FeIn12 (space group Im-3) / PBEsol / net spin moment 0.2 Bohr magnetons per atom
rhombohedral Ag3Bi3AlS8 (space group R-3m) / r2SCAN / unscreened free-electron (Drude) plasma energy 2.56 eV / lowest bare plasma energy over all polarisations 2.23 eV / lowest volume plasmon energy Ep 17.17 eV / fraction of incident sunlight absorbed by an opaque specimen 63 % / luminous transmittance T_lum for a 10 nm thin film 34 % / bandwidth of hyperbolic dispersion 0.00 eV
monoclinic MgZn4Te2Se3 (space group Cm) / PET-OMAD-S (machine-learned potential) / lowest Γ-point phonon frequency excluding acoustic modes (imaginary reported as negative) 42.02 cm^-1
Mn2ZnGa (space group I4/mmm) / r2SCAN+DMFT at 600 K with a fixed double counting / magnetic-ion character at the poorer band edge in DMFT, set to 0 if gapless or if a wide band determines the gap 0.00 % / mean long-time local moment on manganese in dynamical mean-field theory 2.94 μB
Fe2.25Cr0.75C (space group Pnma), random solid solution / r2SCAN / atomic volume 10 Å³ per atom
tetragonal Mn2FePb (space group P4/mmm) / PBEsol / mean nearest-neighbour distance 2.713 Å
orthorhombic La3Au8Al3 (space group Immm) / r2SCAN with the coupling to phonons / Sommerfeld constant γ from r2SCAN 24.00 mJ/(mol K²)
tetragonal AuSiP2 (space group P-4m2) / PET-OMat-S (machine-learned potential) / atomic volume 20 Å³ per atom